Simulation summary

Ce2BiN in #129
functional: r2SCAN+rVV10
remark: the magnetic order is undecided
total spin moment per formula unit: 1.93 μB

MgCoO2 in #123
functional: HSE06
remark: not the ground state
magnetic moment: 3.0 μB per formula unit

SiSeS in #14
functional: vdW-DF3-opt2
magnetic moment per formula unit: 0.00 μB

Li2Nd in #139
functional: r2SCAN+rVV10
remark: 4f moments left out
magnetic moment: 0.00 μB/formula unit

Sc3V11C12 in #2
functional: r²SCAN
magnetic moment: 0.00 μB/formula unit

TcFe6Si in Cmmm
functional: r²SCAN
total magnetic moment per formula unit: 15.4 μB

Nb2Te2Se in #11
functional: r2SCAN+rVV10
net moment per formula unit: 0.00 μB

MgO2 in Pa-3
functional: r²SCAN
net magnetic moment: 0.00 μB per formula unit

Bi4Re2O13 in P1
functional: r2SCAN+rVV10
net magnetic moment: 0.00 μB per formula unit

Li3Fe4As4 in #99
functional: r²SCAN
net magnetic moment: 0.00 μB/formula unit

Mg7In4 in #187
functional: r²SCAN
total magnetic moment: 0.00 μB per formula unit

CuSnO2 in P63/mmc
functional: LDA
net magnetic moment: 0.00 μB/formula unit

Sn3WTe3Se2 in #7
functional: HSE06+D3
total magnetic moment: 0.00 μB per formula unit

La2TiNiO6 in #225
functional: PBEsol
remark: another spin order may be lower
total magnetic moment: 2.0 μB/formula unit

V3S4Se2 in #156
functional: rVV10
remark: other calculations of this phase find no net moment
magnetic moment: 2.65 μB/formula unit

Pa2VO6 in #15
functional: r2SCAN+rVV10
net magnetic moment: 3.00 μB per formula unit

MoFeIrGe in #216
functional: r²SCAN
remark: not the ground state
total magnetic moment per formula unit: 3.09 μB

calcite-type GaBO3
functional: r²SCAN
net moment per formula unit: 0.00 μB

La2FePtO6 in #2
functional: r2SCAN+U
total magnetic moment per formula unit: 0.00 μ_B

tetragonal tungsten bronze NaBa2Nb5O15 in #100
functional: HSE06
magnetic moment: 0.00 μB/formula unit

BaCuSiTe3 in Pc
functional: r²SCAN
total spin moment per formula unit: 0.00 μB

Mn4NbGa3 in I4/mmm
functional: PBEsol
remark: another spin order may be lower
total magnetic moment: 5.57 μB per formula unit

LiPdZn2 in #225
functional: r²SCAN
magnetic moment per formula unit: 0.00 μB

K4Pt5I6Cl12 in #2
functional: r²SCAN
total magnetic moment: 0.00 μB per formula unit